r²SCAN run on BaSrCa2Ni (P4/mmm, tetragonal) finished: partial DOS of Ba 5d states at EF per eV and Ba atom = 0.88, partial DOS of Sr 4d states at EF per eV and Sr atom = 0.90, partial DOS of Ca 3d states at EF per eV and Ca atom = 0.36, partial DOS of Ni 3d states at EF per eV and Ni atom = 0.20
r2SCAN with HSE06's shift run on amorphous Ge0.38Sb0.24Se0.38 (remark: a learned potential made the glass) finished: index of refraction (n) for 1550 nm light = 4.308
r2SCAN+rVV10 run on luberoite (Pt5Se4), spin-unpolarized finished: formation enthalpy = -0.1 eV atom⁻¹; vs lab value: Pt5Se4 (P21/c): formation enthalpy = -63.4 kcal/mol (298 K)
r²SCAN run on La2NiGa7 (P-4m2, tetragonal) finished: hyperbolic window width = 0.00 eV, average interband ε₂ between 800 and 2500 nm = 47
r2SCAN+rVV10 run on film of magnesium hydroxide (0001) [P-3m1] on FeCo(110) [Pm-3m] (remark: this method missed its lab check) finished: zero-frequency relative permittivity of the film's bulk crystal in the out-of-plane direction = 4.10, optical dielectric constant of the film's bulk crystal along the film normal = 2.56
r2SCAN + SOC run on Ni5Pd4 (I4/mmm, tetragonal) finished: spin-only magnetisation = 0.56 T
AK13 run on In3Al4P4As3 (R3m, rhombohedral), at a pressure of 4.5 GPa finished: calculated electronic band gap = 1.7 eV
r²SCAN run on SrPb3O (P4/nmm, tetragonal) finished: formation enthalpy = -1.1 eV atom⁻¹
r²SCAN run on Eu4In2N (I41/amd, tetragonal) finished: ρ = 7.55 g cm⁻³, formation energy ΔEcp relative to the most competing phases = -19 meV/atom, crystal binding energy relative to isolated atoms = 3.38 eV atom⁻¹, DOS(EF) = 1.55 per eV per atom
r2SCAN+rVV10 run on Cu2MnSiTe4 (I-42m, tetragonal) finished: energy above the convex hull = 23 meV/atom, crystal binding energy relative to isolated atoms = 3.52 eV atom⁻¹, ρ = 5.57 g cm⁻³, E_form (SOC) = -0.195 eV atom⁻¹
r²SCAN run on LaIr12B6 (R-3m, rhombohedral) finished: imaginary dielectric function ε2 (interband only) at 3 eV = 19, imaginary dielectric function ε2 (interband only) at 5 eV = 9.3
r²SCAN run on La2MgGaN (P4/mmm) finished: L* (CIELAB colour) = 76, CIELAB a* = 2, CIELAB b* = 2, C* = 3